First-principles data

We ran r²SCAN on In3PtZr12 (P4/mmm) and found that its L* is 81, its colour parameter a* is 0.00, its CIELAB yellow-blue coordinate b* is 5 and its chroma C* is 5. We ran r²SCAN on Cu2RuTa (I4/mmm) and found that its L* is 80, its colour parameter a* is -2, its CIELAB yellow-blue coordinate b* is -3 and its chroma C* is 3.